According to r2SCAN+U+rVV10, PbCo2Cl6 [C2/m] has a magnetic moment of 0.00 μB per formula unit.
At the PBE+U level, BaFeV3O10 [P-1] shows a magnetic moment per formula unit of 0.00 μB.
According to r2SCAN+rVV10, PdGeTe [P213] has a net magnetic moment of 0.00 μB per formula unit.
According to HSE06, Pb2O3 [P21/c] has a net magnetic moment of 0.00 μB/formula unit.
According to MS1, Gd4Fe3ReSi4 [I-42m] (remark: doubtful; another spin order may be lower) has a net magnetic moment of 28.79 μB per formula unit.
According to MS2, MoInO4 [Cmmm] has a magnetic moment of 1.00 μB/formula unit.
At the r²SCAN level, Sc2ZrTaOs4 [P4/mmm] shows a magnetic moment of 0.00 μB per formula unit.
At the optPBE-vdW level, YbFe2 [P63/mmc] (remark: 4f moments left out; other calculations of this phase find no net moment) shows a total spin moment of 3.04 μB/formula unit.
At the PBE level, Pb2MnCuO4 [P4/mmm] shows a net moment of 0.00 μB/formula unit.
At the r²SCAN level, Y4Al4O11 [P1] shows a net magnetic moment per formula unit of 0.00 μB.
At the r2SCAN+U level, Mg2Mn2CrO8 [C2/m] (remark: the magnetic order is undecided) shows a magnetic moment per formula unit of 8.00 μB.
According to r²SCAN, Ba9TiTa8O27 [P4/mmm] has a total spin moment of 0.65 μB per formula unit.
According to r²SCAN, Ba3CrS5 [P63/mcm] has a total magnetic moment of 0.00 μB/formula unit.
According to r²SCAN, Ru6Cu2IrCo6 [Cm] (remark: not the ground state) has a magnetic moment of 14.53 μB per formula unit.
According to PBE, Rb2VAs [P212121] has a net moment of 0.00 μB per formula unit.
According to r2SCAN+U, tetragonal LiMnO2 [I41/amd] has a magnetic moment of 0.00 μB per formula unit.
According to r²SCAN, orthorhombic Ru2Ge3 has a net moment per formula unit of 0.00 μB.
At the OFR2 level, Co3PdPtNi3 [Fmmm] (remark: another spin order may be lower) shows a net moment of 8.52 μB/formula unit.
According to r²SCAN, NpNiGa [P-62m] has a net moment per formula unit of 0.00 μB.
At the r2SCAN+rVV10 level, Ba6PdPt2 [P-3m1] shows a magnetic moment of 0.00 μB per formula unit.
At the vdW-DF3-opt2 level, GeH [P63/mmc] shows a net moment of 0.00 μB per formula unit.
At the r²SCAN level, K2ThO3 [P63/mcm] shows a total spin moment of 0.00 μB per formula unit.
According to r²SCAN, Ba3HfSe5 [P4/ncc] has a net magnetic moment of 0.00 μB per formula unit.
According to r²SCAN, TcMn3Si4 [R3] has a total spin moment of 7.57 μB/formula unit.
According to r²SCAN, BaBeSiSe4 [Ama2] has a magnetic moment of 0.00 μB/formula unit.
According to r²SCAN, Li2MnS2 [Ibam] has a magnetic moment per formula unit of 0.00 μB.
At the PBEsol level, Pt5PdCo4Ni2 [Imm2] (remark: another spin order may be lower) shows a magnetic moment of 10.95 μB per formula unit.
At the HSE06 level, L12 CrPd3 [Pm-3m] shows a net moment of 0.44 μB/formula unit.
At the r²SCAN level, FeNiPt [Pnma] shows a net moment per formula unit of 4.15 μB.
According to r2SCANh, La16AgIn15O48 [P-1] has a total magnetic moment of 0.00 μB per formula unit.
At the r2SCAN+rVV10 level, TiCo7 [P-6m2] (remark: doubtful) shows a magnetic moment of 9.73 μB/formula unit.
According to r²SCAN, LaCo3 [R-3m] has a magnetic moment per formula unit of 0.00 μB.